Calculated properties

## RbBrF$_{2}$ in P6$_{3}$/mmc, #194
revTPSS results
formation energy: -1.80 eV per atom

## CoRuO$_{2}$(BO$_{3}$) in Cc, #9
r2SCAN+U results
formation energy: -1.64 eV per atom

## YAuInGa$_{4}$ in P4/mmm, #123
r²SCAN results
formation energy: -0.36 eV per atom

## B3FrH12Sr in P21212
r²SCAN results
formation energy: -0.45 eV per atom

## Sr$_{2}$Pd$_{6}$As in C2/m, #12
r²SCAN results
formation energy: -0.60 eV per atom

## Sc$_{4}$PSe$_{2}$S in P2/m, #10
r²SCAN results
formation energy: -1.92 eV per atom

## SnO2 in Pbca
DFT-LDA results
remark: doubtful: it includes the strain energy of another functional's geometry
formation energy: -1.96 eV per atom
expt.: SnO2 (tetragonal, P42/mnm): formation enthalpy -580.7 kJ/mol (298 K)

## MgZrCu$_{3}$ in Cmcm, #63
r²SCAN results
formation energy: -0.09 eV per atom